We ran r2SCAN on the (1 0 0) surface of NbNiSi (niobium nickel silicide) [P4/nmm] (slab thickness = 7.1 Å) and found that its E_vac − EF is 4.3 eV.
We ran r2SCAN on the Y-Pd-Cu compound Y₂Pd₂Cu [Immm] and found that its bare intraband plasma frequency ħω_p is 3.62 eV, its lowest bare plasma energy over all polarisations is 2.86 eV, its lowest volume plasmon energy Ep is 10.15 eV, its Q_LSP (−ε′/ε″) at 633 nm is 0.24, its solar absorptance of an opaque sample is 41 % and its light transmittance τv of a 10 nm layer is 33 %.
We ran rigid-ion Morse (force field) on Mg₃MnO₄ (magnesium manganese oxide) [Pmmm] (-0.8% (010) biaxial strain) and found that its strain energy is 1.263 meV/atom and its average in-plane stress (tensile positive) is -2.607 GPa.
When Sc₂Au₂CuZnAl₂ [P4̄m2] is calculated with HSE06, the near-Fermi-level density of states (DOS, window half-width ≈ 0.2 eV) is 0.181 states/eV per atom.
When Te vacancy in La2Ag2O2TeSe [P4mm] is calculated with r²SCAN with HSE06 band edges, the PL FWHM (300 K, electron capture, initial charge +1) is 0.36 eV.
When In₂Si₂S₃O₃ [P1] (+1% axial strain in the [001] direction) is calculated with PBEsol, the mean atomic volume is 17 Å^3/atom.
We ran r2SCAN on Lu4Zn5Ge6 [Cmc21] and found that its volume-normalized absorption cross section of a small nanosphere in water (400–700 nm) is 8.8 μm²/μm³ and its volume-normalized absorption cross section of a small nanosphere in water (700–1350 nm) is 3.6 μm²/μm³.
We ran r2SCAN on HgGaSbTe [R3m] and found that its mean atomic volume is 32 Å^3/atom.